First-principles data

| Formula | Theory | Interfacial energy σ [J m⁻²] |
|---|---|---|
| V on GaAs(110) | DFT (r2SCAN) | 0.25 |
| HfSi on O-terminated diamond(100) | DFT (r2SCAN) | -3.88 |
| YS on ZnO(0001̄) | DFT (r2SCAN) | -2.76 |
| NiAs on H-terminated diamond(001) | DFT (r2SCAN) | 0.99 |
| Sr on AlSb(110) | DFT (r2SCAN) | -1.93 |
| YSn3 on SiGe(001) | DFT (r2SCAN) | 0.16 |
| Zr3In on Si(001) | DFT (r2SCAN) | -0.33 |
| Bi on InAlAs2(110) | DFT (r2SCAN) | 0.52 |
| VRh3 on N-terminated diamond(001) | DFT (r2SCAN) | 2.84 |
| PdCu₃ on ZnO(101̄0) | DFT (r2SCAN) | 1.42 |
| Re on BAs(001) | DFT (r2SCAN) | 1.38 |
| ScNi on c-BN(110) | DFT (r2SCAN) | 2.72 |
| TiCu2Al on SiGe(001) | DFT (r2SCAN) | 1.14 |
| Rh₃Te₂ on ZnO(0001) | DFT (r2SCAN) | 1.17 |
| TiCu on β-Ga₂O₃(001) | DFT (r2SCAN) | -4.38 |
| PtSi on CdTe(110) | DFT (r2SCAN) | 0.81 |